Li2NO2V (C2/c)
functional: r2SCAN+rVV10
unit cell volume (Z = 8): 536.2 Å³
volume per atom: 11.17 Å³

BiInLi2S4 (Imma)
functional: r2SCAN meta-GGA
volume of the conventional unit cell (32 atoms): 648.3 Å³

NbRu7 (Cmm2)
functional: r2SCAN+SOC
unit-cell volume: 223.9 Å³
number of atoms in the cell: 16

V2SeO4F2 (Imma)
functional: PBE+U
unit cell volume: 524.9 Å³
number of atoms in the cell: 36

N2OSr3Zn (P4/mmm)
functional: revM06
cell volume (7 atoms): 130.7 Å³

ClHRb2 (P4/mmm)
functional: PET-OMAD-S (machine-learned potential)
unit cell volume (Z = 1): 129.0 Å³

BrCu6O8Tl (Fm-3m)
functional: r2SCAN meta-GGA
unit cell volume (Z = 4): 776.3 Å³

Br2Cu3I (P-3m1)
functional: MACE-MPA-0 (machine-learned potential)
volume of the unit cell: 127.3 Å³
number of atoms in the cell: 6

As4In5N (R3m)
functional: GFN1-xTB (tight binding)
unit cell volume (hexagonal axes): 759.5 Å³
number of formula units Z: 3

STeTi (P2/m)
functional: rVV10
conventional cell volume (Z = 2): 142.9 Å³

SnS2 (P42/mnm)
functional: DFT (PBE)
conventional cell volume (Z = 2): 149.9 Å³
volume per atom: 24.99 Å³

Al3TaO7 (Cmmm)
functional: DFT (PBE)
unit cell volume (22 atoms): 235.9 Å³

AsO3Pr (P21/m)
functional: r2SCAN+rVV10
volume of the unit cell (10 atoms): 136.4 Å³

CaAl2Te4 (I-4)
functional: r2SCAN+rVV10
unit cell volume (Z = 2): 464.1 Å³
volume per atom: 33.15 Å³

ReSTe (P63mc)
functional: r2SCAN+rVV10
cell volume V: 125.1 Å³
number of formula units Z: 2

CaLuZn (I4mm)
functional: WC
unit cell volume: 151.7 Å³
number of formula units Z: 2